| compound | symmetry | system | experiment | method | remark | result |
|---|---|---|---|---|---|---|
| rhombohedral Mg2 Pb3 | No. 166 | [0001], [11-20] shear strain component = +1.2% | - | EAM (force field) | doubtful: it relaxed to a cell whose proportions differ from the given one's by over 8% | lowest optical phonon at the zone centre (negative if imaginary) 23.76 cm⁻¹ |
| Rb2CaI3Cl | Immm | - | - | DFT (LDA) | - | lowest optical phonon at the zone centre (negative if imaginary) -34.82 cm⁻¹ |
| cubic Ba1 O4 Y2 | No. 227 | (110) biaxial strain, ε = +0.75% | unstrained Ba1 O4 Y2 (orthorhombic, Pnma): thermal conductivity = 3.1 W/(m K) (298 K) | DFT (r2SCAN) | - | lowest optical phonon at the zone centre (negative if imaginary) 108.8 cm⁻¹; mean lattice thermal conductivity at 300 K 8.537 W/(m K); mean lattice thermal conductivity at 300 K with a single isotope of each element 8.554 W/(m K) |
| triclinic C18H14O2S2 | No. 2 | P = 1 GPa | - | r²SCAN+D3(BJ) | - | lowest optical phonon at the zone centre (negative if imaginary) 59.60 cm⁻¹ |
| trigonal Ge2 Mg1 Sr1 Zn2 | No. 164 | - | - | hybrid DFT (HSE06) | - | lowest optical phonon at the zone centre (negative if imaginary) 49.37 cm⁻¹ |
| rock-salt HfC | - | (111) biaxial strain, ε = +2% | - | SG4 | - | lowest optical phonon at the zone centre (negative if imaginary) 414.8 cm⁻¹ |
| tetragonal As1 O2 Sb1 Y2 Zn2 | No. 99 | - | - | PET-MAD-S 1.6 (machine-learned potential) | - | lowest optical phonon at the zone centre (negative if imaginary) 49.93 cm⁻¹; mean lattice thermal conductivity at 300 K 2.776 W/(m K); lattice thermal conductivity across the c axis at 300 K 3.635 W/(m K); lattice thermal conductivity along the c axis at 300 K 1.059 W/(m K); mean lattice thermal conductivity at 300 K with a single isotope of each element 2.785 W/(m K) |
| trigonal Al2 Ge1 Ni2 | No. 164 | - | - | MACE-MPA-0 (machine-learned potential) | - | lowest optical phonon at the zone centre (negative if imaginary) 124.9 cm⁻¹ |
| CSe2 | C2/c | - | - | HSE06+D3(BJ) | - | lowest optical phonon at the zone centre (negative if imaginary) 42.53 cm⁻¹ |
| orthorhombic O | No. 63 | - | - | rVV10 | - | lowest optical phonon at the zone centre (negative if imaginary) 107.2 cm⁻¹ |
| orthorhombic Ca5 Se4 Te1 | No. 71 | P = 1 GPa | - | DFT (PBEsol) | - | lowest optical phonon at the zone centre (negative if imaginary) 65.52 cm⁻¹; mean electronic relative permittivity 6.147; long-wavelength refractive index (mean over directions) 2.479 |
| tetragonal Bi1 S4 Tl3 | No. 139 | - | - | DFT (PBEsol) | - | lowest optical phonon at the zone centre (negative if imaginary) 29.74 cm⁻¹ |
| rhombohedral graphite (C) | - | P = 3 GPa | - | rev-vdW-DF2 | - | lowest optical phonon at the zone centre (negative if imaginary) 846.0 cm⁻¹ |
| trigonal Bi1 F6 Na1 | No. 149 | - | - | hybrid DFT (HSE06) | - | lowest optical phonon at the zone centre (negative if imaginary) 71.88 cm⁻¹ |
| orthorhombic Rh5 W3 | No. 38 | - | - | PET-MAD-S 1.6 (machine-learned potential) | - | lowest optical phonon at the zone centre (negative if imaginary) 88.46 cm⁻¹ |
| cubic K1 Li1 O1 | No. 216 | using the LiAgO cell parameters | - | DFT (LDA) | - | lowest optical phonon at the zone centre (negative if imaginary) 272.5 cm⁻¹ |
| ceria (CeO2) | - | - | thermal conductivity = 11.5 W/(m K) (ceramic, 311 K, bulk density 6.20 g/cm3, not fully dense) | DFT (r2SCAN) | - | lowest optical phonon at the zone centre (negative if imaginary) 270.9 cm⁻¹; mean lattice thermal conductivity at 300 K 14.49 W/(m K); mean lattice thermal conductivity at 300 K with a single isotope of each element 14.51 W/(m K) |
| tetragonal In1 O1 Se2 Y1 | No. 129 | - | - | DFT (LDA) | - | lowest optical phonon at the zone centre (negative if imaginary) 26.45 cm⁻¹ |
| Zr4CoPd | P4/mmm | on the lattice of Ti4CoPd | - | DFT (r2SCAN) | - | lowest optical phonon at the zone centre (negative if imaginary) 91.83 cm⁻¹ |
| CdBiP | C2 | - | - | PET-OMat-S (machine-learned potential) | - | lowest optical phonon at the zone centre (negative if imaginary) 36.11 cm⁻¹ |
| tetragonal C1 Mg1 Ni1 Rh2 | No. 123 | - | - | DFT (LDA) | - | lowest optical phonon at the zone centre (negative if imaginary) 107.4 cm⁻¹ |
| trigonal As3 In4 N1 | No. 156 | - | - | DFT (PBEsol) | - | lowest optical phonon at the zone centre (negative if imaginary) 31.48 cm⁻¹ |
| rhombohedral MoS2 | - | +1.5% [11-20] uniaxial strain | - | GFN1-xTB (tight binding) | doubtful: it relaxed to a cell whose proportions differ from the given one's by over 8% | lowest optical phonon at the zone centre (negative if imaginary) 234.8 cm⁻¹ |
| hexagonal Co2 Ni1 Pd1 | No. 187 | - | - | EAM (force field) | - | lowest optical phonon at the zone centre (negative if imaginary) 79.44 cm⁻¹ |
| monoclinic Na1 O3 | No. 4 | P = 20 GPa | - | HISS | doubtful: the cell's symmetry or starting geometry may have kept it from a lower structure | lowest optical phonon at the zone centre (negative if imaginary) 85.38 cm⁻¹ |
| rhombohedral Bi1 C1 O3 | No. 166 | - | - | rVV10 | - | lowest optical phonon at the zone centre (negative if imaginary) 39.24 cm⁻¹ |
| rhombohedral C1 Ge3 | No. 166 | - | - | PET-OMat-S (machine-learned potential) | - | lowest optical phonon at the zone centre (negative if imaginary) 49.96 cm⁻¹ |
| tetragonal Nb3 Ta2 Ti1 | No. 123 | - | - | HISS | - | lowest optical phonon at the zone centre (negative if imaginary) 50.31 cm⁻¹ |
| AlRu2B2 | P4/mbm | - | - | HSE03 | - | lowest optical phonon at the zone centre (negative if imaginary) 91.86 cm⁻¹ |
| rhombohedral Ir1 La1 | No. 166 | using the LaCo cell parameters | - | DFT (PBEsol) | - | lowest optical phonon at the zone centre (negative if imaginary) 79.31 cm⁻¹ |
| PtTiGeSi | Pmn21 | - | - | MACE-MPA-0 (machine-learned potential) | - | lowest optical phonon at the zone centre (negative if imaginary) 61.86 cm⁻¹ |
| tetragonal Ag1 Ge2 Zr1 | No. 129 | - | - | hybrid DFT (HSE06) | - | lowest optical phonon at the zone centre (negative if imaginary) 76.63 cm⁻¹ |